1. Pb3Si2O7 (R-3c): r2SCAN field gradient Vzz (Si) 2.10 ×10²¹ V/m², field gradient's asymmetry (Si) 0.76
2. Pd5V (Amm2, No. 38): r2SCAN field gradient Vzz (V) -1.85 ×10²¹ V/m², field gradient's asymmetry (V) 0.82, quadrupole coupling size (V) 2.32 MHz, highest NQR line (V) 0.462 MHz
3. Bi2Mg2La (P-3m1, No. 164): r2SCAN+rVV10 field gradient Vzz (La) -0.34 ×10²¹ V/m², field gradient's asymmetry (La) 0.00, quadrupole coupling size (La) 1.69 MHz, highest NQR line (La) 0.362 MHz, field gradient Vzz (Mg) -0.12 ×10²¹ V/m², field gradient's asymmetry (Mg) 0.00
4. In2Au8Pd (C2/m, No. 12): r2SCAN field gradient Vzz (Pd) -1.21 ×10²¹ V/m², field gradient's asymmetry (Pd) 0.30, quadrupole coupling size (Pd) 19.4 MHz, highest NQR line (Pd) 5.71 MHz, field gradient Vzz (In) 4.32 ×10²¹ V/m², field gradient's asymmetry (In) 0.88
5. Y2HfIr4Si3 (P-4m2): r2SCAN field gradient Vzz (Y) 3.87 ×10²¹ V/m², field gradient's asymmetry (Y) 0.09, field gradient's asymmetry (Hf) 0.00
6. AgLaSrTe3 (C2/m, No. 12): r2SCAN+rVV10 field gradient Vzz (La) 1.67 ×10²¹ V/m², field gradient's asymmetry (La) 0.16, quadrupole coupling size (La) 8.29 MHz, highest NQR line (La) 1.77 MHz
7. SrPa2Se5 (I4/mcm): r2SCAN+rVV10 field gradient Vzz (Sr) 0.35 ×10²¹ V/m², field gradient's asymmetry (Sr) 0.00, quadrupole coupling size (Sr) 2.56 MHz, highest NQR line (Sr) 0.427 MHz
8. Ga2Au2AgCa (P-3m1, No. 164): r2SCAN field gradient Vzz (Ga) 8.23 ×10²¹ V/m², field gradient's asymmetry (Ga) 0.00, quadrupole coupling size (Ga) 34.0 MHz, highest NQR line (Ga) 17.0 MHz
9. InMgNaCl6 (P-31c, No. 163): r2SCAN+rVV10 field gradient Vzz (Na) -0.112 ×10²¹ V/m², field gradient's asymmetry (Na) 0.00, quadrupole coupling size (Na) 0.283 MHz, highest NQR line (Na) 0.141 MHz, field gradient Vzz (Mg) 0.067 ×10²¹ V/m², field gradient's asymmetry (Mg) 0.00
10. Pd3ZrMg2 (P4/mmm, No. 123): r2SCAN field gradient Vzz (Mg) 0.05 ×10²¹ V/m², field gradient's asymmetry (Mg) 0.00, quadrupole coupling size (Mg) 0.219 MHz, highest NQR line (Mg) 0.066 MHz, field gradient Vzz (Zr) -4.69 ×10²¹ V/m², field gradient's asymmetry (Zr) 0.00
11. MnBaTlBr5 (C2/c, No. 15): r2SCAN+U+rVV10 field gradient Vzz (Mn) 1.09 ×10²¹ V/m², field gradient's asymmetry (Mn) 0.65, quadrupole coupling size (Mn) 8.69 MHz, highest NQR line (Mn) 2.43 MHz
12. Cu2NbTiGe4 (P4mm, No. 99): r2SCAN field gradient Vzz (Ti) -0.52 ×10²¹ V/m², field gradient's asymmetry (Ti) 0.00, quadrupole coupling size (Ti) 3.09 MHz, highest NQR line (Ti) 0.663 MHz, field gradient Vzz (Nb) -2.37 ×10²¹ V/m², field gradient's asymmetry (Nb) 0.00
13. Sc5SiS4 (I4/m, No. 87): r2SCAN field gradient Vzz (Si) 0.91 ×10²¹ V/m², field gradient's asymmetry (Si) 0.00, field gradient Vzz (S) 0.55 ×10²¹ V/m², field gradient's asymmetry (S) 0.78, quadrupole coupling size (S) 0.918 MHz, highest NQR line (S) 0.504 MHz
14. ScNiBi2O6 (Pc, No. 7): r2SCAN+U field gradient Vzz (Ni) -1.40 ×10²¹ V/m², field gradient's asymmetry (Ni) 0.63, quadrupole coupling size (Ni) 5.49 MHz, highest NQR line (Ni) 2.92 MHz, field gradient Vzz (Sc) -1.61 ×10²¹ V/m², field gradient's asymmetry (Sc) 0.50
15. InAuSb (P3m1, No. 156): r2SCAN+rVV10 field gradient Vzz (In) 1.16 ×10²¹ V/m², field gradient's asymmetry (In) 0.00, quadrupole coupling size (In) 21.7 MHz, highest NQR line (In) 3.62 MHz
16. lithiophorite (LiMn3Al2O12H6): r2SCAN+U+rVV10 field gradient Vzz (Li) -0.028 ×10²¹ V/m², field gradient's asymmetry (Li) 0.29, quadrupole coupling size (Li) 0.027 MHz, highest NQR line (Li) 0.014 MHz, field gradient Vzz (Al) 0.44 ×10²¹ V/m², field gradient's asymmetry (Al) 0.17
17. Zn5Au7Ca (Imm2, No. 44): r2SCAN field gradient Vzz (Ca) 0.55 ×10²¹ V/m², field gradient's asymmetry (Ca) 0.75, quadrupole coupling size (Ca) 0.541 MHz, highest NQR line (Ca) 0.109 MHz
18. TiCr2Li3Se6 (C2/m, No. 12): r2SCAN field gradient Vzz (Cr) 0.76 ×10²¹ V/m², field gradient's asymmetry (Cr) 0.72, quadrupole coupling size (Cr) 2.74 MHz, highest NQR line (Cr) 1.48 MHz, field gradient Vzz (Ti) 6.64 ×10²¹ V/m², field gradient's asymmetry (Ti) 0.01
19. TaMnRuAl (P4mm): r2SCAN field gradient Vzz (Al) -1.27 ×10²¹ V/m², field gradient's asymmetry (Al) 0.11, quadrupole coupling size (Al) 4.50 MHz, highest NQR line (Al) 1.35 MHz
20. CuSr2Li7N4 (Imm2, No. 44): r2SCAN field gradient Vzz (Cu) -8.99 ×10²¹ V/m², field gradient's asymmetry (Cu) 0.05, quadrupole coupling size (Cu) 47.8 MHz, highest NQR line (Cu) 23.9 MHz
21. CrSbI6 (C2, No. 5): r2SCAN+U+rVV10 field gradient Vzz (Cr) -0.35 ×10²¹ V/m², field gradient's asymmetry (Cr) 0.16, quadrupole coupling size (Cr) 1.27 MHz, highest NQR line (Cr) 0.637 MHz, field gradient Vzz (Sb) 0.54 ×10²¹ V/m², field gradient's asymmetry (Sb) 0.74
22. Hf2Co2In (Immm): r2SCAN field gradient Vzz (Hf) 5.64 ×10²¹ V/m², field gradient's asymmetry (Hf) 0.44, quadrupole coupling size (Hf) 460 MHz, highest NQR line (Hf) 96.5 MHz, field gradient Vzz (Co) 3.47 ×10²¹ V/m², field gradient's asymmetry (Co) 0.07
23. Ga3Cr4Ti2C3 (C2/c, No. 15): r2SCAN field gradient Vzz (Ti) -0.28 ×10²¹ V/m², field gradient's asymmetry (Ti) 0.43, quadrupole coupling size (Ti) 1.66 MHz, highest NQR line (Ti) 0.350 MHz
24. Y10B2Br15 (P-1): r2SCAN+rVV10 field gradient Vzz (B) 0.08 ×10²¹ V/m², field gradient's asymmetry (B) 0.55, quadrupole coupling size (B) 0.081 MHz, highest NQR line (B) 0.042 MHz
25. C22H28MnN4O6 (P-1): r2SCAN+rVV10 field gradient Vzz (Mn) -2.05 ×10²¹ V/m², field gradient's asymmetry (Mn) 0.80, quadrupole coupling size (Mn) 16.4 MHz, highest NQR line (Mn) 4.47 MHz
26. ScHoO2Se (P21/m, No. 11): r2SCAN field gradient Vzz (Sc) 4.12 ×10²¹ V/m², field gradient's asymmetry (Sc) 0.57, quadrupole coupling size (Sc) 21.9 MHz, highest NQR line (Sc) 4.53 MHz, field gradient Vzz (Se) 4.16 ×10²¹ V/m², field gradient's asymmetry (Se) 0.62
27. IrGe2 (Pnnm, No. 58): r2SCAN field gradient Vzz (Ge) -13.5 ×10²¹ V/m², field gradient's asymmetry (Ge) 0.04, quadrupole coupling size (Ge) 63.8 MHz, highest NQR line (Ge) 10.6 MHz
28. AmTlTe2 (R-3m, No. 166): r2SCAN+rVV10 field gradient Vzz (Tl) -2.53 ×10²¹ V/m², field gradient's asymmetry (Tl) 0.00, field gradient Vzz (Te) 8.27 ×10²¹ V/m², field gradient's asymmetry (Te) 0.00
29. MgAgAu4Zn2 (R-3m): r2SCAN field gradient Vzz (Zn) 0.28 ×10²¹ V/m², field gradient's asymmetry (Zn) 0.00, quadrupole coupling size (Zn) 0.812 MHz, highest NQR line (Zn) 0.244 MHz
30. Pd2Zn3Al2 (C2/m): r2SCAN field gradient Vzz (Pd) 3.20 ×10²¹ V/m², field gradient's asymmetry (Pd) 0.82, quadrupole coupling size (Pd) 51.0 MHz, highest NQR line (Pd) 13.9 MHz, field gradient Vzz (Al) -0.96 ×10²¹ V/m², field gradient's asymmetry (Al) 0.53
31. GaPdNiBa (R3m, No. 160): r2SCAN field gradient Vzz (Ba) -18.2 ×10²¹ V/m², field gradient's asymmetry (Ba) 0.00, quadrupole coupling size (Ba) 104 MHz, highest NQR line (Ba) 52.0 MHz, field gradient Vzz (Ni) 3.66 ×10²¹ V/m², field gradient's asymmetry (Ni) 0.00
32. Ti5GeSb3 (P63/mcm): r2SCAN field gradient Vzz (Ge) 10.3 ×10²¹ V/m², field gradient's asymmetry (Ge) 0.00, quadrupole coupling size (Ge) 48.8 MHz, highest NQR line (Ge) 8.13 MHz, field gradient Vzz (Sb) -8.41 ×10²¹ V/m², field gradient's asymmetry (Sb) 0.96